Computed values

At the PBEsol+SOC level, MgNi2O3 [C2/m] shows a total spin moment of 0.00 μB/formula unit.